DFT results

PbIBr2 in C2/m was studied in r²SCAN+rVV10, where its EFG tensor eigenvalue Vzz for Pb equals -2.13 ×10²¹ V/m², its electric field gradient asymmetry η at the lead nucleus equals 0.95, its EFG tensor eigenvalue Vzz for I equals 129 ×10²¹ V/m², its electric field gradient asymmetry η at the iodine nucleus equals 0.16, its absolute value of the nuclear quadrupole coupling constant of iodine equals 2154 MHz and its highest ν_NQR(I) equals 643 MHz.

Within r²SCAN+U+rVV10, CsCdMnCl6 in C2 is found to have an EFG tensor eigenvalue Vzz for Mn of -2.82 ×10²¹ V/m², an electric field gradient asymmetry η at the manganese nucleus of 0.10, an absolute value of the nuclear quadrupole coupling constant of manganese of 22.5 MHz and a highest ν_NQR(Mn) of 6.74 MHz.

Within r2SCAN meta-GGA, LuIr3B2 in P6/mmm is found to have an EFG tensor eigenvalue Vzz for Lu of 10.6 ×10²¹ V/m², an electric field gradient asymmetry η at the lutetium nucleus of 0.00, an absolute value of the nuclear quadrupole coupling constant of lutetium of 897 MHz, a highest ν_NQR(Lu) of 192 MHz and an electric field gradient asymmetry η at the boron nucleus of 0.00.

Within r²SCAN+U, FeMoO4F in P4/nmm is found to have an EFG tensor eigenvalue Vzz for O of 4.45 ×10²¹ V/m², an electric field gradient asymmetry η at the oxygen nucleus of 0.29, an absolute value of the nuclear quadrupole coupling constant of oxygen of 2.76 MHz, a highest ν_NQR(O) of 0.814 MHz, an EFG tensor eigenvalue Vzz for F of 12.1 ×10²¹ V/m² and an electric field gradient asymmetry η at the fluorine nucleus of 0.00.

Y2WCrC3 in Cm was studied in r2SCAN meta-GGA, where its EFG tensor eigenvalue Vzz for W equals -13.1 ×10²¹ V/m², its electric field gradient asymmetry η at the tungsten nucleus equals 0.21, its EFG tensor eigenvalue Vzz for Cr equals -1.47 ×10²¹ V/m², its electric field gradient asymmetry η at the chromium nucleus equals 0.45, its absolute value of the nuclear quadrupole coupling constant of chromium equals 5.32 MHz and its highest ν_NQR(Cr) equals 2.75 MHz.

Within r²SCAN+rVV10, Cs2OsBrCl5 in I4mm is found to have an EFG tensor eigenvalue Vzz for Br of 37.0 ×10²¹ V/m².

Within r2SCAN meta-GGA, Ba2PdIr3O12 in R-3m is found to have an EFG tensor eigenvalue Vzz for Ba of 1.26 ×10²¹ V/m², an electric field gradient asymmetry η at the barium nucleus of 0.38, an absolute value of the nuclear quadrupole coupling constant of barium of 7.21 MHz and a highest ν_NQR(Ba) of 3.69 MHz.

LaNiIrGa2 in I-4m2 was studied in r2SCAN meta-GGA, where its EFG tensor eigenvalue Vzz for La equals -12.0 ×10²¹ V/m², its electric field gradient asymmetry η at the lanthanum nucleus equals 0.00, its absolute value of the nuclear quadrupole coupling constant of lanthanum equals 59.8 MHz, its highest ν_NQR(La) equals 12.8 MHz, its EFG tensor eigenvalue Vzz for Ni equals -2.14 ×10²¹ V/m² and its electric field gradient asymmetry η at the nickel nucleus equals 0.00.